Simulation summary

compound  symmetry  theory  result
TaZrC2  P4/mmm  GGA-PBE  conventional cell volume 47.67 Å³; number of formula units Z 1
Zn3CdSe4  P-43m  PET-OMAD-S (machine-learned potential)  conventional cell volume 189.9 Å³; number of atoms in the cell 8
Bi2SrO4  R-3m  HSE06+D3  unit cell volume (hexagonal axes, 21 atoms) 409.9 Å³
Mg4PbP2Bi2  P4/mmm  GGA-PBEsol  unit cell volume 244.6 Å³; number of formula units Z 1; volume per atom 27.18 Å³
Au5Sr  P6/mmm  r2SCAN+D3(BJ)  cell volume V 127.5 Å³; number of formula units Z 1; volume per atom 21.25 Å³
FeSb2  Pnnm  GGA-PBEsol  cell volume V (6 atoms) 115.8 Å³
Ba5SiSb2  Pnma  r2SCAN+rVV10  volume of the unit cell 1296 Å³; number of formula units Z 4
W2Ge3  I4/mmm  HSE06 hybrid DFT  volume of the unit cell 150.3 Å³; number of formula units Z 2